Calculated properties

Ti4Fe2In5 (P2/m) by GGA-PBE → total magnetic moment 0.00 μB/formula unit
Ag3NiNbO5 (P-1, No. 2) by r2SCAN+U (remark: the magnetic order is undecided) → total magnetic moment 2.0 μB/formula unit
KSr2YPtZn3 (P-3m1, No. 164) by r2SCAN+rVV10 → total magnetic moment 0.00 μB/formula unit
Heusler MnPd2Sb (Fm-3m, No. 225) by r2SCAN+rVV10 → total magnetic moment 4.48 μB/formula unit
Mn3PtNi2 (Cmmm, No. 65) by GGA-PBEsol (remark: not the ground state) → total magnetic moment 12.90 μB/formula unit
LaGaGeO5 (Pbam, No. 55) by r²SCAN → total magnetic moment 0.00 μB/formula unit
Sr8Ca7CuO16 (Fmmm, No. 69) by r2SCAN0 → total magnetic moment 1.00 μB/formula unit
AgPdF6 (P-1, No. 2) by r²SCAN → total magnetic moment 1.00 μB/formula unit
HgCdSi2As4 (I-4, No. 82) by r²SCAN → total magnetic moment 0.00 μB/formula unit
NaNiCo3O8 (C2/m) by r2SCAN+U → total magnetic moment 0.00 μB/formula unit
Ru4B (Pbcm, No. 57) by r²SCAN → total magnetic moment 0.00 μB/formula unit
Sc5Ge2 (P4/mmm, No. 123) by r²SCAN → total magnetic moment 0.00 μB/formula unit
MoFeB (Pnma) by r²SCAN → total magnetic moment 0.00 μB/formula unit
ZrRh6Ge3P (P-6m2, No. 187) by r²SCAN → total magnetic moment 0.00 μB/formula unit
MnFe3 (P4/mmm, No. 123) by GGA-PBEsol (remark: other calculations of this phase find no net moment) → total magnetic moment 7.16 μB/formula unit
Ba6Sr2Cu7CoO24 (Pmm2, No. 25) by r²SCAN → total magnetic moment 2.41 μB/formula unit
TlInAs2 (Cmmm, No. 65) by r2SCAN+rVV10 → total magnetic moment 0.00 μB/formula unit
CsKVF5 (C2/m, No. 12) by PBE+U → total magnetic moment 0.00 μB/formula unit
Ge10Te3 (Im-3, No. 204) by r2SCAN+rVV10 → total magnetic moment 0.00 μB/formula unit
Hf2VPt (Fm-3m, No. 225) by AM05+SOC (remark: another spin order may be lower) → total magnetic moment 1.00 μB/formula unit
Dy4Te3S4 (C2/m) by r2SCAN+rVV10 (remark: 4f moments left out) → total magnetic moment 0.00 μB/formula unit
Cs2Sr2PuO6 (C2/m, No. 12) by r²SCAN → total magnetic moment 2.00 μB/formula unit
ilmenite-type CuVO3 (R-3, No. 148) by r2SCAN+rVV10 → total magnetic moment 0.00 μB/formula unit
Cr3Si-type Zr3Hg by r²SCAN → total magnetic moment 0.00 μB/formula unit